First-principles data

- Co1 P2 Rh1 Y1 [I-4m2]: DFT-PBEsol (remark: not the ground state) lowest optical phonon frequency at Γ (imaginary shown as negative) 128.2 cm-1
- P2 S6 Sc1 [R3]: r²SCAN+rVV10 principal EFG component Vzz at the Sc site -1.46 ×10²¹ V/m², quadrupole asymmetry parameter for scandium 0.00, unsigned quadrupole coupling constant (QCC) of Sc 7.79 MHz, max. NQR freq. (Sc) 1.67 MHz
- NbFeCoZn [F-43m]: DFT-r2SCAN maximum sphere-projected spin moment 2.20 Bohr magnetons
- (110) Cu2 Mg3 Rh1 surface [P4/mmm], thickness t = 8.9 Å: r²SCAN+SOC surface energy γ 1.35 J/m2
- Cu1 Se3 Sn1 Y1 [P21/m]: DFT-r2SCAN energy above hull (E_hull) 31 meV per atom, crystal binding energy relative to isolated atoms 4.23 eV per atom, volumetric mass density 5.71 g/cm^3, formation energy E_f calculated with spin–orbit coupling (SOC) -1.084 eV per atom
- C13H11BrO5 [P-1]: DFT-HSE06 computed minimum vertical gap between the valence and conduction bands 3.31 eV, computed Eg (with SOC) 3.31 eV
- NaBr(100) [Fm-3m]/Y3Al5O12(100) [Ia-3d], fit 2: r²SCAN+rVV10 work of separation 0.614 J/m2, minimum atom–atom distance between film and substrate 2.15 Å, interfacial dipole energy -0.184 eV
- CsK2AuO2 [Pnma], at 300 K: DFT-r2SCAN 100 × F_cubic/F_harmonic at classical thermal displacements 27, four-phonon share of heat-carrying phonon scattering in per cent 12, percentage contribution of tunneling to thermal conductivity 25
- Cu2 Ga12 La1 Sr1 [I4/mmm]: GAM mean density of states in a window of roughly ±0.4 eV centred on EF 0.271 states/eV per atom
- Ca3ZnGe3 [C2/m]: DFT-r2SCAN absorption cross section per unit volume of a small sphere in water from 400 to 700 nm 9.7 μm²/μm³, absorption cross section per unit volume of a small sphere in water from 700 to 1350 nm 4.4 μm²/μm³
- N4 Th2 Ti1 [Cmce]: DFT-r2SCAN formation energy from the elements -1.84 eV per atom
- Sn4O7 [P42/m]: r²SCANh formation energy from the elements -1.75 eV per atom
- C2 Mo2 N3 Ti3 [R3m], under 8 GPa: DFT-r2SCAN mean density of states in a window of roughly ±0.2 eV centred on EF 0.409 states/eV per atom
- Fe2 Mo3 O12 [Pbcn]: r²SCAN+U shifted to the HSE06 gap direct absorption onset at α = 1 μm⁻¹ 3.92 eV, computed absorption onset energy minus bandgap 0.01 eV, direct absorption onset at α = 10 μm⁻¹ 4.18 eV, direct-transition absorption coefficient α(589 nm) 0.00 per μm, ideal PCE at 0.5 μm absorber thickness (direct transitions only) 0.1 %
- Na2Te5 [C2/m]: DFT-r2SCAN mean distance d_avg of the 10 nearest atoms from the Na site 3.692 Å
- Ca1 O4 Sc2 [Pnma], vacancy-mediated O self-diffusion, ion charge: -2, path: the easiest: HSE06 on a learned potential's paths migration energy 0.71 eV
- Al1 Li1 Pt2 Sr2 [Ibam]: DFT-r2SCAN CIE L* 81, a* value -4, CIELAB b* (+ yellow, − blue) 20, chroma in the CIE L*a*b* colour space 20
- Am1 O8 Th3 [R-3m]: DFT-r2SCAN electron effective mass 17.00 m_e
- La1 O6 Pu1 Rb2 [Fm-3m]: r²SCAN shifted to the HSE06 gap n∞ 2.11, electronic dielectric constant 4.46, optical constant n at 589 nm 2.22, constringence 12, direct absorption onset at α = 1 μm⁻¹ 3.38 eV, computed absorption onset energy minus bandgap 0.12 eV
- film of NdPt2(110) [Fd-3m] on ZnSe(110) [F-43m]: r²SCAN+rVV10 with HSE06 band edges (remark: this method failed a lab check: a barrier's change between two metals on one substrate; 4f levels left out) n-type barrier height 0.867 eV, p-type barrier height 1.47 eV
- Ga1 N1, Ga-P pair (Ga(i)–P(N)): DFT-HSE06 total magnetization for charge state q = +3 0 Bohr magnetons, total magnetization for charge state q = +1 0 Bohr magnetons
- TlSe(110) [I4/mcm]/InGa3N4(010) [Cm] [wurtzite (11-20)]: r²SCAN+rVV10 work of separation 0.482 J/m2, minimum atom–atom distance between film and substrate 2.49 Å, interfacial dipole energy -0.829 eV
- SrSnV2O8 [C2/c]: r²SCAN with HSE06 band edges (remark: only lower bounds) Fermi-level limit for hole doping measured upward from the top of the valence band 1.60 eV, n-type Fermi-level limit below the conduction band edge 0.66 eV
- As2 O6 Pu1 Rb2 [P-3m1]: r²SCAN+U unsigned quadrupole coupling constant (QCC) of As 180 MHz, max. NQR freq. (As) 89.9 MHz, principal EFG component Vzz at the O site 10.1 ×10²¹ V/m², quadrupole asymmetry parameter for oxygen 0.04, unsigned quadrupole coupling constant (QCC) of O 6.27 MHz, max. NQR freq. (O) 1.88 MHz